DFT (PBEsol) run on zirconia (ZrO2) (space group Pca21), (100) facet, film thickness 13.1 Å finished: γ_surf = 1.45 J/m² [experimental value: ZrO2 (amorphous): mean surface energy = 0.5 J/m² (surface in air, drop solution calorimetry)]
DFT (r2SCAN) run on Ir3In2Ga2 (space group P4/mmm), (103) surface finished: γ_surf = 1.25 J/m²
DFT (r2SCAN) run on ScHfOs2 (space group Fm-3m), (111) surface finished: γ_surf = 2.83 J/m²
DFT (r2SCAN) run on Ni3B12S8 (space group R-3m), (02-21) facet, NM calculation finished: γ_surf = 1.20 J/m²
DFT (r2SCAN) run on MgAu2Ga (space group P63/mmc), (10-11) surface, another cut finished: γ_surf = 0.98 J/m²
DFT (PBE) run on alpha-MnTe (space group P63/mmc), (11-20) surface, 8.4 Å film (remark: not the ground state) finished: γ_surf = 0.43 J/m²
r2SCAN+rVV10 run on BiInAu3 (space group Cc), (100) facet finished: γ_surf = 0.55 J/m²
r2SCAN+rVV10 run on thorium diarsenide (ThAs2) (space group Pnma), (100) facet finished: γ_surf = 1.26 J/m²
r2SCAN+rVV10 run on half-Heusler CdLiSb, (111) facet (remark: may be polar) finished: γ_surf = 0.55 J/m²
DFT (PBEsol) run on Fe2SrO3 (space group Cmmm), (100) facet, film thickness 5.8 Å finished: γ_surf = 0.92 J/m²
DFT (r2SCAN) run on CsLa2H2S2 (space group R-3m), (0001) surface finished: γ_surf = 0.41 J/m²
DFT (PBE) run on Au2S3 (space group Fdd2), (010) surface, 10.8 Å film finished: γ_surf = 0.30 J/m²
DFT (PBE) run on TiGeSi (space group C2/c), (001) facet, film thickness 6.5 Å finished: γ_surf = 1.69 J/m²
DFT (r2SCAN) run on NiBaAs (space group P21/c), (001) facet, NM calculation finished: γ_surf = 0.79 J/m²
r2SCAN+rVV10 run on thallium hexafluoroaluminate (Tl3AlF6) (space group I4/m), (101) facet finished: γ_surf = 0.29 J/m²
DFT-LDA run on GaFe2As (space group P21), (100) facet, film thickness 9.1 Å (remark: doubtful) finished: γ_surf = 2.32 J/m²